Calculated properties

Ni₆Sc₃Ge₂ (Im3̄m) by r2SCAN -> n(Sc 3d) per atom summed over filled states 1.9, mean energy of the filled scandium 3d states measured from the Fermi level -2.15 eV, n(Ni 3d) per atom summed over filled states 8.9, mean energy of the filled nickel 3d states measured from the Fermi level -2.19 eV, n(Ge 4s) per atom summed over filled states 1.4, mean energy of the filled germanium 4s states measured from the Fermi level -9.79 eV
InSbSe (Pm), N dopant on a Se site (N_Se), 1a site (0.6, 0, 0.86), most favorable growth conditions for the defect by r2SCAN+rVV10 with HSE06 band edges -> E_f(q = +1, E_F = E_VBM) 3.19 eV, E_f(q = 0, E_F = E_VBM) 2.75 eV, E_f(q = -1, E_F = E_VBM) 3.01 eV
Ga₂In₄P₃As₃ (P4̄m2) by r2SCAN -> direction-averaged hole mass m_h (harmonic mean) 0.122 m_0, Voigt–Reuss–Hill shear modulus 36.65 GPa, Young's modulus (Voigt–Reuss–Hill average) 93.13 GPa, elastic stiffness coefficient c11 123.8 GPa, elastic stiffness coefficient c12 26.84 GPa
Sn₈Cu₅Au₃ (P3̄m1), neutral Cu-on-Au antisite (Cu_Au) (site 1 of 2), 48-atom supercell by r2SCAN -> N(E) within ~0.4 eV of E_F 0.328 states/eV per atom
Al₂Ag₆La (P4/mmm) by r2SCAN -> d_NN(Al–Al) 2.58 Å, d_NN(Ag–Al) 2.61 Å, d_NN(Ag–Ag) 2.85 Å, d_NN(La–Al) 3.44 Å
Ta4CoCuAl4 (Amm2) by PBEsol -> lowest ω_opt(Γ) (< 0 if imaginary) 85.82 1/cm
Fe7Au2Al (Pmma) by r2SCAN -> density ρ 10.22 g/cm³, E_hull (compound itself excluded from the hull) 49 meV atom⁻¹, cohesive energy 4.36 eV per atom, DOS(E_F) 0.71 per eV per atom
Y₇O₆F₉ (C2) by r2SCAN -> electron effective mass 2.40 m_0
BaSrPtO3 (C2/m) by r2SCAN -> E(VB) − E(VB−1) 0.15 eV
Ir2GeSb (Pmc21) by r2SCAN -> volume per atom 17.4 Å3/atom
alpha-Li₃N, +1.2% (0001) biaxial strain by PBEsol -> out-of-plane strain ε_⊥ for the (0001) orientation -0.113 %
Al₅CuPtCa (Imm2) by r2SCAN -> avg. Bader vol. (Ca) 14.3 Å³, avg. Bader vol. (Pt) 38.6 Å³, avg. Bader vol. (Cu) 28.6 Å³, avg. Bader vol. (Al) 12.0 Å³